Simulation summary

Calculations on rhombohedral SrBi2ScO6 in R3, No. 146 with DFT-r2SCAN yield a plasma frequency of 0.49 eV, a rms Fermi velocity of 1.64 ×10⁵ m/s, a resistivity times mean free path of 374 ×10⁻¹⁶ Ω m², a lowest plasma frequency of 0.45 eV, a highest plasma frequency of 0.55 eV and a resistivity times mean free path along best axis of 318 ×10⁻¹⁶ Ω m².